First-principles data

r²SCAN+rVV10 with HSE06 band edges gives a Mg-on-Al substitution in orthorhombic SrAl2Se4 [Cccm] a number of unpaired electrons in the +1 charge state of 0.00, a number of unpaired electrons in the 0 charge state of 1 and a number of unpaired electrons in the -1 charge state of 0.00.

HSE06 predicts that Ca vacancy in orthorhombic CaTiO3 [Pnma] (remark: By its imaginary polar vibration the perfect crystal would distort at 0 K, and these numbers are for the undistorted form) has an E(3+/4+) - E_VBM of 0.91 eV, an E_CBM - E(3+/4+) of 3.01 eV, an E(2+/3+) - E_VBM of 1.00 eV, an E_CBM - E(2+/3+) of 2.92 eV, an E(2−/2+) - E_VBM of 1.24 eV and an E_CBM - E(2−/2+) of 2.68 eV.

HSE06 gives orthorhombic BaSrSnGe [Amm2] a lowest zone-centre optic mode frequency (negative when imaginary) of 65.56 cm^-1.

r2SCAN predicts that monoclinic Mg8PdBi2 [C2/m] has an absolute value of the nuclear quadrupole coupling constant of bismuth of 124 MHz and a highest nuclear quadrupole resonance frequency of bismuth of 20.2 MHz.

r2SCAN gives orthorhombic ZnSc6S4 [Cmcm] a G of 53 GPa and an elastic modulus of 134 GPa.

r2SCAN gives D019 MgCd3 [P63/mmc] an interband part of Im ε(ω) at a photon energy of 0.5 eV of 89, an interband part of Im ε(ω) at a photon energy of 0.75 eV of 99, an interband part of Im ε(ω) at a photon energy of 1 eV of 127, an interband part of Im ε(ω) at a photon energy of 1.25 eV of 75, an interband part of Im ε(ω) at a photon energy of 1.5 eV of 35 and an interband part of Im ε(ω) at a photon energy of 2 eV of 19.

r²SCAN + spin-orbit coupling gives hole-type charge carriers in tetragonal HfZr2Pt4Sb4 [I-42m] (remark: The undoped crystal's own electrons and holes change the coefficient by 10 μV/K or more up to 10¹⁸ per cm³ at 900 K, and the second set's often at heavier doping and lower temperature too. Those values hang on the gap, and on giving electrons and holes the same relaxation time. HSE06 gives these bands a gap of 1.15 eV) a maximum PF/τ at 300 K with a Seebeck coefficient of at least 100 μV/K in magnitude of 14 ×10¹⁰ W/(m K² s).

r2SCAN predicts that tetragonal Ca4LaMg5 [P4/mmm] has a bulk elastic modulus of 28 GPa.

r2SCAN predicts that tetragonal copper iron selenide (CuFeSe2) [P-42m] (absolute temperature 300 K) has a frequency below which phonons contribute 50% of κL in 100 nm grains of 38 cm^-1 and a frequency below which phonons contribute 90% of κL in 100 nm grains of 76 cm^-1.

r²SCAN+U gives monoclinic Cr(BF4)F [C2/c] an elastic stiffness C44 of 1.3 GPa, an elastic stiffness C55 of 22.0 GPa, an elastic stiffness C66 of 4.4 GPa, an elastic stiffness C15 of 2.1 GPa, an elastic stiffness C25 of 7.2 GPa and an elastic stiffness C35 of -21.0 GPa.

r2SCAN gives Y5MgS6 [C2/m] a real part of the dielectric constant at a wavelength of 633 nm of -6.8 and an imaginary dielectric function ε2(633 nm) of 3.4.

r2SCAN predicts that tetragonal Hf2ZrP2 [P4/mbm] has a nearest-neighbour bond length d(Hf–P) of 2.67 Å and a nearest-neighbour bond length d(Zr–P) of 2.70 Å.

r²SCAN+rVV10 predicts that monoclinic Y5CTe5 [C2/m] has a N_4d(EF) of Y in states/(eV·Y atom) of 0.50, a N_2p(EF) of C in states/(eV·C atom) of 0.042, a N_5s(EF) of Te in states/(eV·Te atom) of 0.002 and a N_5p(EF) of Te in states/(eV·Te atom) of 0.043.

r2SCAN gives monoclinic Sc3Ti2NbN6 [C2/m] a reflection dip wavelength λ_dip of 420 nm and a dip reflectance of 17 %.

r²SCAN+SOC gives a neutral Sb vacancy (site 1 of 4) in In4GaPSb4 [Cm] (30-atom cell, from the pure elements) (remark: doubtful: it includes the strain energy of another functional's geometry) a defect formation enthalpy ΔHf of 2.6 eV.

r²SCAN shifted to the HSE06 gap predicts that tetragonal ordered Ba0.5Sr0.5H2 [P4/mmm] has a zero-frequency electronic refractive index of 1.81, a high-frequency dielectric constant ε∞ of 3.29, a refractive index at a wavelength of 589 nm of 1.89, a Δn(λ → ∞) of 0.007, an optical anisotropy Δn (589 nm) of 0.006 and a photon energy at which the direct absorption coefficient reaches 1 μm⁻¹ of 3.06 eV.